CrSbSe$_{4}$ [C2/m, #12], for T = 600 K; r²SCAN+rVV10; third- to second-order force ratio F$_{3}$/F$_{2}$ in percent at classical thermal displacements: 26; percentage contribution of four-phonon processes to the scattering of heat-carrying phonons: 9; wave-like tunneling share of κ$_{L}$ in percent: 1
alpha-Li2IrO3 [C2/m]; LDA (remark: in its own antiferromagnetic order); magnetic moment per atom: 0.00 μB/atom
Rb$_{4}$SeS [R$\bar{3}$m, #166]; r²SCAN+rVV10; average volume of rubidium atoms by Bader partitioning: 31.1 Å^3; average volume of selenium atoms by Bader partitioning: 52.3 Å^3; average volume of sulfur atoms by Bader partitioning: 46.6 Å^3
Ru$_{4}$C [Cmmm, #65]; r2SCAN; ρ$_{calc}$: 11.36 g/cm^3; decomposition energy ΔE$_{d}$ (compound minus competing phases): 241 meV atom⁻¹; atomisation energy per atom: 6.32 eV/atom; DOS(E$_{F}$): 0.85 per eV per atom